{"compound": "ScAgGe", "space_group": "#62", "method": "r²SCAN", "colour CIELAB (L*)": 79, "colour CIELAB (a*)": 1, "colour CIELAB (b*)": 4, "colour CIELAB (C*)": 5}
{"compound": "BaLaAg5Al5", "space_group": "#47", "method": "r²SCAN", "unscreened plasma energy of free electrons [eV]": 4.69, "least unscreened plasma energy over polarisations [eV]": 4.51, "lowest plasmon [eV]": 11.25, "plasmonic quality −ε1/ε2 at 633 nm": 0.20, "sunlight absorbed by an opaque piece [%]": 41, "daylight through a 10 nm film [%]": 23}
{"compound": "BaSrMgSbAs", "space_group": "#36", "method": "r2SCAN and r2SCAN+rVV10", "refractive indices for light polarised (along a)": 2.939, "refractive indices for light polarised (along b)": 2.846, "refractive indices for light polarised (along c)": 2.913}
{"compound": "Ba2CuO2Br", "space_group": "#166", "method": "r2SCAN and r2SCAN+rVV10", "static permittivity": 8.0}
{"compound": "Zr3GeO8", "space_group": "I-42m", "system": "+2% biaxial strain in the (110) plane", "method": "HSE12s", "calculated band gap [eV]": 5.85}
{"compound": "MnGeF6", "space_group": "#148", "method": "r2SCAN+U", "energy above hull [meV/atom]": 0.0, "density [g/cm³]": 3.94}
{"compound": "BaCoWO6", "space_group": "#5", "method": "r2SCAN+U", "energy above hull [meV/atom]": 121, "density [g/cm³]": 6.16}
{"compound": "VPd9Au2", "space_group": "#123", "method": "r2SCAN + SOC", "orbital moments (spins along c, Au) [μB]": 0.006, "orbital moments (spins along a, Au) [μB]": 0.006}